Computed values

1. O6 Pu1 Ra2 Ti1 (space group Fm-3m): r²SCAN unit cell volume (40 atoms) 604.0 Å³, volume per atom 15.10 Å³
2. Cs2TeSeO8 (space group I-4m2): GGA-PBEsol unit cell volume (24 atoms) 499.8 Å³
3. gamma-iron disilicide: r²SCAN unit cell volume 154.8 Å³, number of atoms in the cell 12
4. S3 Se2 Sn3 Te1 (space group P3m1): vdW-DF2 unit cell volume 260.2 Å³, number of formula units Z 1
5. lithium azide (space group R-3m): rMS-RPBEl unit cell volume (hexagonal axes, 12 atoms) 144.9 Å³, volume per atom 12.07 Å³
6. Sn4O4TeS3 (space group I4mm): rev-vdW-DF2 unit cell volume 411.0 Å³, number of formula units Z 2
7. Cu5 Ir2 Ni1 (space group Pmmm): PET-OMat-S (machine-learned potential) unit cell volume (8 atoms) 100.3 Å³
8. Ba1 O6 Ru2 Sr1 (space group Fm-3m): MACE-MPA-0 (machine-learned potential) unit cell volume 521.0 Å³, number of formula units Z 4
9. Ge1 Pd4 Si1 (space group Pmmn): GGA-PBE unit cell volume 178.9 Å³, number of formula units Z 2
10. Ru1 Ta2 W1 (space group Fm-3m): r²SCAN unit cell volume (Z = 4) 259.6 Å³, volume per atom 16.22 Å³
11. Ag4Mg5Tl (space group P4/mmm): GGA-PBEsol unit cell volume 188.8 Å³, number of formula units Z 1
12. As3 Cs1 O6 (space group P-3m1): r2SCAN+rVV10 unit cell volume 183.3 Å³, number of formula units Z 1, volume per atom 18.33 Å³
13. ytterbium(II) oxide (space group Fm-3m): GGA-PBE unit cell volume 111.8 Å³, number of atoms in the cell 8
14. Ag1 Ca2 Cs3 F9 (space group C2/m): r²SCAN unit cell volume 546.3 Å³, number of atoms in the cell 30, volume per atom 18.21 Å³
15. Pt3Ni5Ge3Si5 (space group Pm): SevenNet-l3i5 (machine-learned potential) unit cell volume 222.3 Å³, number of formula units Z 1
16. Ga1 Rh2 Zr1 (space group Fm-3m): GGA-PBE unit cell volume 254.2 Å³, number of formula units Z 4
17. TaNbCN (space group R3m): MACE-MPA-0 (machine-learned potential) unit cell volume (hexagonal axes) 133.9 Å³, number of atoms in the cell 12, volume per atom 11.16 Å³
18. Au1 Pd1 Pt2 (space group R-3m): r²SCAN unit cell volume (hexagonal axes, 12 atoms) 188.6 Å³, volume per atom 15.72 Å³
19. InAl4N2Sb3 (space group R3m): r²SCAN unit cell volume (hexagonal axes, 30 atoms) 664.0 Å³
20. Cs1 P1 Zn1 (space group P63/mmc): r²SCAN unit cell volume 169.9 Å³, number of atoms in the cell 6
21. Ta2 Ti1 W1 (space group Fm-3m): rMS-RPBEl unit cell volume 271.1 Å³, number of formula units Z 4
22. NiAs-type chromium(II) telluride (space group P63/mmc): BLYP unit cell volume (4 atoms) 101.6 Å³, volume per atom 25.40 Å³
23. Fe2 Na3 S4 (space group I222): r²SCAN unit cell volume 438.3 Å³, number of atoms in the cell 18, volume per atom 24.35 Å³
24. cubic antiperovskite Ca3NBi: PET-OMAD-S (machine-learned potential) unit cell volume 113.6 Å³, number of atoms in the cell 5, volume per atom 22.73 Å³